At the r2SCAN+rVV10 level, Zr(HPO4)2·H2O [P21/c] shows a m*h,b of 2.9 m_e and a mh at 10° to [100] of 45 m_e.

According to r2SCAN meta-GGA, NaFeTiTe3 [P-1] has a mh at 2° to [100] of 0.46 m_e, a hole effective mass at 18° from [01−1] of 4.0 m_e and a hole effective mass at 21° from [1−1−1] of 13 m_e.

At the r2SCAN+rVV10 level, KSn(C2O4)F [P21/c] shows a m*h,b of 1.0 m_e and a hole effective mass along the c axis of 3.1 m_e.

At the r2SCAN meta-GGA level, TiV(PO4)3 [R3c] shows a mh (∥ ab) of 5.7 m_e and a hole effective mass along the c axis of 5.2 m_e.

At the r2SCAN+rVV10 level, NaLuCl4 [Pbcn] shows a hole mass along the a-axis of 7.8 m_e, a hole effective mass along the c axis of 9.1 m_e and a m*h,b of 15 m_e.

At the r2SCAN meta-GGA level, CePaSi2O8 [I-4m2] shows a mh (∥ ab) of 31 m_e.